- KBaCrS4 (P2_1/m): r²SCAN+rVV10 mean Bader basin volume V_Bader of K 21.6 Å3, mean Bader basin volume V_Bader of Ba 25.7 Å3, mean Bader basin volume V_Bader of Cr 9.9 Å3, mean Bader basin volume V_Bader of S 32.0 Å3
- MgNi2Sn (P6_3/mmc): r²SCAN mean Bader basin volume V_Bader of Mg 5.8 Å3, mean Bader basin volume V_Bader of Ni 17.0 Å3, mean Bader basin volume V_Bader of Sn 21.5 Å3
- CaNiAl2 (Cmcm): r²SCAN mean Bader basin volume V_Bader of Ca 14.3 Å3, mean Bader basin volume V_Bader of Ni 28.5 Å3, mean Bader basin volume V_Bader of Al 15.9 Å3
- CaAuZn3 (Cmcm): r²SCAN mean Bader basin volume V_Bader of Ca 14.2 Å3, mean Bader basin volume V_Bader of Au 28.4 Å3, mean Bader basin volume V_Bader of Zn 17.8 Å3
- La2Pd3PtSn4 (P-4m2): r²SCAN mean Bader basin volume V_Bader of La 23.4 Å3, mean Bader basin volume V_Bader of Pd 22.6 Å3, mean Bader basin volume V_Bader of Pt 25.0 Å3, mean Bader basin volume V_Bader of Sn 22.0 Å3
- PtCrO2 (R-3m): r²SCAN+U mean Bader basin volume V_Bader of Pt 17.4 Å3, mean Bader basin volume V_Bader of Cr 7.4 Å3, mean Bader basin volume V_Bader of O 9.9 Å3
- YRhNpO6 (P-31c): r²SCAN+U mean Bader basin volume V_Bader of Y 12.8 Å3, mean Bader basin volume V_Bader of Rh 11.5 Å3, mean Bader basin volume V_Bader of Np 14.0 Å3, mean Bader basin volume V_Bader of O 13.6 Å3
- Ti2Rh5Pt (Pbam): r²SCAN mean Bader basin volume V_Bader of Ti 8.8 Å3, mean Bader basin volume V_Bader of Rh 15.5 Å3, mean Bader basin volume V_Bader of Pt 17.8 Å3
- RbNaSiF6 (P312): r²SCAN mean Bader basin volume V_Bader of Rb 27.3 Å3, mean Bader basin volume V_Bader of Na 8.3 Å3, mean Bader basin volume V_Bader of Si 2.3 Å3, mean Bader basin volume V_Bader of F 16.1 Å3
- EuZnH4 (Pnma): r²SCAN mean Bader basin volume V_Bader of Eu 19.4 Å3, mean Bader basin volume V_Bader of Zn 14.3 Å3, mean Bader basin volume V_Bader of H 8.2 Å3
- Al2Cr4Se9 (P-3c1): r²SCAN mean Bader basin volume V_Bader of Al 5.6 Å3, mean Bader basin volume V_Bader of Cr 10.9 Å3, mean Bader basin volume V_Bader of Se 27.6 Å3
- Bi3SbAs4 (Pm-3m): r²SCAN+rVV10 mean Bader basin volume V_Bader of Bi 25.7 Å3, mean Bader basin volume V_Bader of Sb 26.0 Å3, mean Bader basin volume V_Bader of As 26.1 Å3
- NdP (Fm-3m): r²SCAN mean Bader basin volume V_Bader of Nd 20.0 Å3, mean Bader basin volume V_Bader of P 31.6 Å3
- Mg3NiRh2 (Cmmm): r²SCAN mean Bader basin volume V_Bader of Mg 5.2 Å3, mean Bader basin volume V_Bader of Ni 20.3 Å3, mean Bader basin volume V_Bader of Rh 25.3 Å3
- Sr3Ga3Si (C2/m): r²SCAN mean Bader basin volume V_Bader of Sr 21.7 Å3, mean Bader basin volume V_Bader of Ga 32.7 Å3, mean Bader basin volume V_Bader of Si 27.5 Å3
- CsIn2Bi2 (I4/mmm): r²SCAN+rVV10 mean Bader basin volume V_Bader of Cs 41.5 Å3, mean Bader basin volume V_Bader of In 29.3 Å3, mean Bader basin volume V_Bader of Bi 44.9 Å3
- Rb2Zn3O4 (C2/c): r²SCAN mean Bader basin volume V_Bader of Rb 23.5 Å3, mean Bader basin volume V_Bader of Zn 10.9 Å3, mean Bader basin volume V_Bader of O 14.8 Å3
- ScTi2Ir9 (P4/mmm): r²SCAN mean Bader basin volume V_Bader of Sc 8.7 Å3, mean Bader basin volume V_Bader of Ti 8.3 Å3, mean Bader basin volume V_Bader of Ir 16.6 Å3
- Cr2TaO6 (P-31m): r²SCAN+U mean Bader basin volume V_Bader of Cr 7.0 Å3, mean Bader basin volume V_Bader of Ta 9.1 Å3, mean Bader basin volume V_Bader of O 11.3 Å3
- K4P2O6·4H2O (Cc): r²SCAN mean Bader basin volume V_Bader of K 20.1 Å3, mean Bader basin volume V_Bader of H 1.6 Å3, mean Bader basin volume V_Bader of P 5.6 Å3, mean Bader basin volume V_Bader of O 18.5 Å3
- MgHfNi2 (Fm-3m): r²SCAN mean Bader basin volume V_Bader of Mg 5.2 Å3, mean Bader basin volume V_Bader of Hf 14.4 Å3, mean Bader basin volume V_Bader of Ni 19.4 Å3
- RhBi2 (Pnnm): r²SCAN+rVV10 mean Bader basin volume V_Bader of Rh 19.8 Å3, mean Bader basin volume V_Bader of Bi 26.8 Å3
- In2Nb3F9 (C2/m): r²SCAN mean Bader basin volume V_Bader of In 31.1 Å3, mean Bader basin volume V_Bader of Nb 12.4 Å3, mean Bader basin volume V_Bader of F 15.7 Å3
- Ba4ZrO6 (R-3c): r²SCAN mean Bader basin volume V_Bader of Ba 24.5 Å3, mean Bader basin volume V_Bader of Zr 10.0 Å3, mean Bader basin volume V_Bader of O 15.7 Å3
- LaNiAgGe2 (I-4m2): r²SCAN mean Bader basin volume V_Bader of La 21.9 Å3, mean Bader basin volume V_Bader of Ni 15.4 Å3, mean Bader basin volume V_Bader of Ag 18.8 Å3, mean Bader basin volume V_Bader of Ge 19.7 Å3
- ErCo9Si2 (I4_1/amd): r²SCAN mean Bader basin volume V_Bader of Er 14.4 Å3, mean Bader basin volume V_Bader of Co 11.9 Å3, mean Bader basin volume V_Bader of Si 11.4 Å3
- Pr2ZnPdO6 (P2_1/c): r²SCAN mean Bader basin volume V_Bader of Pr 16.4 Å3, mean Bader basin volume V_Bader of Zn 8.1 Å3, mean Bader basin volume V_Bader of Pd 10.7 Å3, mean Bader basin volume V_Bader of O 11.9 Å3
- BaSrEuBiO6 (P-1): r²SCAN mean Bader basin volume V_Bader of Ba 23.1 Å3, mean Bader basin volume V_Bader of Sr 17.7 Å3, mean Bader basin volume V_Bader of Eu 14.7 Å3, mean Bader basin volume V_Bader of Bi 12.4 Å3, mean Bader basin volume V_Bader of O 15.0 Å3
- ordered CdSe0.8S0.2 (P3m1): r²SCAN+rVV10 mean Bader basin volume V_Bader of Cd 21.8 Å3, mean Bader basin volume V_Bader of Se 34.3 Å3, mean Bader basin volume V_Bader of S 31.0 Å3
- SrNi2In9 (P6/mmm): r²SCAN mean Bader basin volume V_Bader of Sr 24.1 Å3, mean Bader basin volume V_Bader of Ni 15.5 Å3, mean Bader basin volume V_Bader of In 25.4 Å3
- Y3Sb5O12 (I-43m): r²SCAN mean Bader basin volume V_Bader of Y 12.4 Å3, mean Bader basin volume V_Bader of Sb 21.7 Å3, mean Bader basin volume V_Bader of O 14.0 Å3
- FrBi4F13 (I-4): r²SCAN mean Bader basin volume V_Bader of Fr 36.0 Å3, mean Bader basin volume V_Bader of Bi 17.4 Å3, mean Bader basin volume V_Bader of F 14.2 Å3